Simulation summary

Task: estimate the r²SCAN result for Co2Sb2Sr (No. 139).
Answer: ε_1 at 633 nm 0.24 and imaginary dielectric function ε_2(633 nm) 13

Task: estimate the r²SCAN result for IrRh3 (No. 139).
Answer: ε_1 at 633 nm -36 and imaginary dielectric function ε_2(633 nm) 37

Task: estimate the r2SCAN+rVV10 result for Au3Bi2Sb (No. 63).
Answer: ε_1 at 633 nm -9.6 and imaginary dielectric function ε_2(633 nm) 14

Task: estimate the r²SCAN result for AlCoNiZr (No. 216).
Answer: ε_1 at 633 nm 11 and imaginary dielectric function ε_2(633 nm) 32

Q: What does r²SCAN give for Ag5Ga (C2/m)?
A: The ε_1 at 633 nm is -18 and the imaginary dielectric function ε_2(633 nm) is 8.8.

Q: What does r²SCAN give for AuGa5Sc (No. 123)?
A: The ε_1 at 633 nm is -8.7 and the imaginary dielectric function ε_2(633 nm) is 27.

Q: What does r²SCAN give for NPdTi2 (No. 194)?
A: The ε_1 at 633 nm is -5.8 and the imaginary dielectric function ε_2(633 nm) is 19.

Q: What does r²SCAN give for BBiHf2 (No. 194)?
A: The ε_1 at 633 nm is -4.8 and the imaginary dielectric function ε_2(633 nm) is 24.

Task: estimate the r²SCAN result for MgScSi (No. 139).
Answer: ε_1 at 633 nm 6.5 and imaginary dielectric function ε_2(633 nm) 19

Task: estimate the r²SCAN result for Tb3Cu4Si4 (Immm).
Answer: ε_1 at 633 nm 5.2 and imaginary dielectric function ε_2(633 nm) 19

Q: What does r²SCAN give for La2NiGa4Sn2 (I4/mmm)?
A: The ε_1 at 633 nm is -9.1 and the imaginary dielectric function ε_2(633 nm) is 23.

Q: What does r²SCAN give for IrMg3Sr (No. 129)?
A: The ε_1 at 633 nm is 7.7 and the imaginary dielectric function ε_2(633 nm) is 12.

Task: estimate the r²SCAN result for Ti2GaB2 (Cmmm).
Answer: ε_1 at 633 nm 4.5 and imaginary dielectric function ε_2(633 nm) 18

Task: estimate the r²SCAN result for B5Eu2Os3 (No. 5).
Answer: ε_1 at 633 nm 9.6 and imaginary dielectric function ε_2(633 nm) 14

Task: estimate the r²SCAN result for IrNb3Pt2 (No. 123).
Answer: ε_1 at 633 nm -3.0 and imaginary dielectric function ε_2(633 nm) 33

Task: estimate the r²SCAN result for Au3Mg2Rh (No. 6).
Answer: ε_1 at 633 nm -6.0 and imaginary dielectric function ε_2(633 nm) 19

Task: estimate the r²SCAN result for RhRu2V (No. 123).
Answer: ε_1 at 633 nm -6.6 and imaginary dielectric function ε_2(633 nm) 53

Q: What does r²SCAN give for Y3CSe2 (Immm)?
A: The ε_1 at 633 nm is 8.2 and the imaginary dielectric function ε_2(633 nm) is 3.0.

Q: What does r²SCAN give for In5Pb3 (No. 123)?
A: The ε_1 at 633 nm is -33 and the imaginary dielectric function ε_2(633 nm) is 22.

Task: estimate the r²SCAN result for GeN2STi4 (No. 187).
Answer: ε_1 at 633 nm -4.4 and imaginary dielectric function ε_2(633 nm) 22

Task: estimate the r²SCAN result for Ag3GeO4 (No. 218).
Answer: ε_1 at 633 nm 3.5 and imaginary dielectric function ε_2(633 nm) 2.4

Task: estimate the r²SCAN result for As4La2MgPd3 (No. 115).
Answer: ε_1 at 633 nm 7.5 and imaginary dielectric function ε_2(633 nm) 15

Q: What does r²SCAN give for As2Au2CaSr (No. 164)?
A: The ε_1 at 633 nm is 18 and the imaginary dielectric function ε_2(633 nm) is 13.

Task: estimate the r²SCAN result for Pd2Pt3Sb2 (No. 12).
Answer: ε_1 at 633 nm -4.9 and imaginary dielectric function ε_2(633 nm) 18